formula, space group, method, result
ScHfFe2Al4, Pm, r2SCAN, NN Fe–Al separation 2.46 angstrom; NN Hf–Fe separation 2.69 angstrom; NN Sc–Fe separation 2.69 angstrom
orthorhombic NaNbO7Se2, "Cmc2_1, No. 36", r2SCAN+rVV10, NN Se–O separation 1.65 angstrom; NN Nb–O separation 1.82 angstrom; NN Na–O separation 2.38 angstrom
Sr5SnSi2, I4/mcm, r2SCAN, d_NN(Si–Si) 2.50 angstrom; NN Sr–Si separation 3.27 angstrom; NN Sr–Sn separation 3.54 angstrom
rhombohedral ScNi2BiO6, "R3, No. 146", r2SCAN+U, NN Ni–O separation 2.04 angstrom; NN Sc–O separation 2.06 angstrom; NN Bi–O separation 2.08 angstrom
rhombohedral AlCuPtBa, "R3m, No. 160", r2SCAN, NN Pt–Al separation 2.54 angstrom; NN Cu–Al separation 2.57 angstrom; NN Ba–Cu separation 3.19 angstrom
orthorhombic Ni5HfO10B2, "Pnma, No. 62", r2SCAN+U, NN B–O separation 1.37 angstrom; NN Ni–O separation 1.96 angstrom; NN Hf–O separation 2.02 angstrom
orthorhombic gadolinium oxycarbonate, "Cmcm, No. 63", r2SCAN, NN C–O separation 1.27 angstrom; NN Gd–O separation 2.32 angstrom
tetragonal Ni3MgSr2Ge4, "P-4m2, No. 115", r2SCAN, NN Ni–Ge separation 2.42 angstrom; NN Mg–Ge separation 2.60 angstrom; NN Sr–Ge separation 3.21 angstrom
tetragonal GaRuSc2C, "P4/mmm, No. 123", r2SCAN, NN Ru–C separation 1.94 angstrom; NN Sc–C separation 2.26 angstrom; NN Sc–Ga separation 2.98 angstrom
hexagonal Al5Ca, "P6/mmm, No. 191", r2SCAN, d_NN(Al–Al) 2.71 angstrom; NN Ca–Al separation 3.23 angstrom
monoclinic Cu2Pt4Rh3, "C2/m, No. 12", r2SCAN, NN Rh–Cu separation 2.67 angstrom; d_NN(Rh–Rh) 2.67 angstrom; NN Pt–Cu separation 2.69 angstrom; NN Rh–Pt separation 2.69 angstrom
tetragonal ZrMn2Ge4O12, "P4/nbm, No. 125", r2SCAN+U, NN Ge–O separation 1.73 angstrom; NN Mn–O separation 2.12 angstrom; NN Zr–O separation 2.21 angstrom
rhombohedral NdCeN2, "R-3m, No. 166", r2SCAN, NN Ce–N separation 2.51 angstrom; NN Nd–N separation 2.59 angstrom
La2ScRhPd2Sn3, Amm2, r2SCAN, NN Rh–Sn separation 2.73 angstrom; NN Pd–Sn separation 2.78 angstrom; NN Sc–Rh separation 2.86 angstrom; NN La–Pd separation 3.08 angstrom
tetragonal InMg2Sr, "P4/nmm, No. 129", r2SCAN, NN Mg–In separation 2.97 angstrom; NN Sr–In separation 3.41 angstrom
rhombohedral Al3Pt4Hf, "R-3m, No. 166", r2SCAN, NN Pt–Al separation 2.49 angstrom; NN Hf–Pt separation 2.87 angstrom
rhombohedral AcBr2F, "R3m, No. 160", r2SCAN+rVV10, NN Ac–F separation 2.52 angstrom; NN Ac–Br separation 3.21 angstrom
orthorhombic Al3Ni2Ba, "Cmcm, No. 63", r2SCAN, NN Ni–Al separation 2.44 angstrom; NN Ba–Al separation 3.32 angstrom
Zr2Mo, Cmcm, r2SCAN, NN Zr–Mo separation 2.72 angstrom
trigonal LaCaNaCl6, "P-31c, No. 163", r2SCAN+rVV10, NN Ca–Cl separation 2.73 angstrom; NN La–Cl separation 2.79 angstrom; NN Na–Cl separation 2.84 angstrom
rhombohedral AgRh2B, "R3m, No. 160", r2SCAN, NN Rh–B separation 2.10 angstrom; NN Rh–Ag separation 2.87 angstrom
monoclinic V6Mg2Cu8BaO26, "Pm, No. 6", r2SCAN+U, NN V–O separation 1.65 angstrom; NN Cu–O separation 1.91 angstrom; NN Mg–O separation 2.00 angstrom; NN Ba–O separation 2.67 angstrom
Na3Cr3TiSe8, R-3m, r2SCAN, NN Cr–Se separation 2.55 angstrom; NN Ti–Se separation 2.58 angstrom; NN Na–Se separation 2.96 angstrom
orthorhombic zinc diphosphide, "Pna2_1, No. 33", r2SCAN, d_NN(P–P) 2.18 angstrom; NN Zn–P separation 2.35 angstrom
tetragonal Ir6WNb, "P4/mmm, No. 123", r2SCAN, d_NN(Ir–Ir) 2.71 angstrom; NN W–Ir separation 2.73 angstrom; NN Nb–Ir separation 2.75 angstrom
Pt2SnSb, P-6m2, r2SCAN, d_NN(Pt–Pt) 2.74 angstrom; NN Pt–Sb separation 2.77 angstrom; NN Pt–Sn separation 2.77 angstrom
monoclinic Rb2Mo2O5(C2O4)2·2H2O, "P2_1/c, No. 14", r2SCAN+rVV10, NN H–O separation 0.98 angstrom; NN C–O separation 1.22 angstrom; NN Mo–O separation 1.70 angstrom; NN Rb–O separation 2.79 angstrom
monoclinic K2UMoO12I2, "P2_1/c, No. 14", r2SCAN, NN Mo–O separation 1.72 angstrom; NN I–O separation 1.79 angstrom; NN U–O separation 1.79 angstrom; NN K–O separation 2.69 angstrom
orthorhombic Ag3NaO2, "Ibam, No. 72", r2SCAN, NN Ag–O separation 2.10 angstrom; NN Na–O separation 2.28 angstrom
rhombohedral SrLi4As2, "R-3m, No. 166", r2SCAN, NN Li–As separation 2.55 angstrom; NN Sr–As separation 3.29 angstrom
tetragonal Ir9Ru2Ni, "P4/mmm, No. 123", r2SCAN, NN Ru–Ir separation 2.65 angstrom; d_NN(Ir–Ir) 2.69 angstrom; NN Ni–Ir separation 2.69 angstrom
FeTa2Se4, C2/m, r2SCAN, NN Fe–Se separation 2.53 angstrom; NN Ta–Se separation 2.57 angstrom